Simulation summary

* SnTl$_2$ZnP$_4$ (space group I-42m): GGA-PBEsol formation enthalpy 0.02 eV/atom
* Sc$_2$Ba$_2$O$_5$ (space group P4/mmm): r²SCAN formation enthalpy -3.39 eV/atom
* Cs2AgSbCl6 double perovskite (space group Fm-3m): r²SCAN formation enthalpy -1.52 eV/atom
* Bi$_3$Ba$_5$F (space group I4/mcm): r2SCAN+rVV10 formation enthalpy -1.72 eV/atom
* pyrochlore Mo$_2$Gd$_2$O$_7$: r²SCAN formation enthalpy -2.85 eV/atom
* Sn$_3$AsS$_6$ (space group P2$_1$/m): r2SCAN+rVV10 formation enthalpy -0.34 eV/atom
* Y2MnCo2 (space group Immm): MACE-MPA-0 (machine-learned potential) formation enthalpy -0.16 eV/atom
* MgLu2HfO6 (space group R-3): GGA-PBEsol formation enthalpy -3.38 eV/atom
* Fe3Al2B2 (space group Cmmm): GGA-PBEsol formation enthalpy -0.45 eV/atom
* Fe$_{22}$Zr$_7$ (space group Fm-3m): r²SCAN formation enthalpy -0.12 eV/atom
* CaScRh2 (space group P4/mmm): HSE06 (remark: doubtful: it includes the strain energy of another functional's geometry) formation enthalpy -0.85 eV/atom
* InY$_3$N (space group Pm-3m): r²SCAN formation enthalpy -1.18 eV/atom
* C$_8$H$_4$ClNO$_2$Te (space group P2$_1$/c): r2SCAN+rVV10 formation enthalpy -0.06 eV/atom
* titanium nitride (space group P-6m2): PET-OMat-S (machine-learned potential) formation enthalpy -1.47 eV/atom; vs observed: TiN (cubic, Fm-3m): formation enthalpy -338 kJ/mol, or -1.75 eV/atom (298 K)
* Cs2AgCrS4 (space group Fddd): r2SCAN+rVV10 formation enthalpy -0.92 eV/atom
* RhFeZr$_4$ (space group P4/mcc): r²SCAN formation enthalpy -0.29 eV/atom
* Hf4CuGa (space group P4/mcc): BEEF-vdW (remark: doubtful: it includes the strain energy of another functional's geometry) formation enthalpy -0.21 eV/atom
* rutile tin dioxide: optB88-vdW formation enthalpy -1.84 eV/atom; vs observed: formation enthalpy -577.63 kJ/mol (tetragonal, 298 K)
* Bi2In3Sb4S12Cl3 (space group C2/m): r2SCAN+rVV10 formation enthalpy -0.63 eV/atom
* brucite magnesium hydroxide (space group P-3m1): vdW-DF2 formation enthalpy -1.89 eV/atom; vs observed: formation enthalpy -924.66 kJ/mol (298 K)
* Hf$_2$YKTe$_2$O$_{12}$ (space group P-3): r²SCAN formation enthalpy -2.46 eV/atom
* Al$_2$Cu$_8$Si (space group C2/m): r²SCAN formation enthalpy -0.14 eV/atom
* Cs2KGdF6 (space group I4/m): r²SCAN formation enthalpy -3.55 eV/atom
* HgTeS (S fraction 0.114) (space group F-43m), random substitutional alloy: r2SCAN+rVV10 formation enthalpy -0.16 eV/atom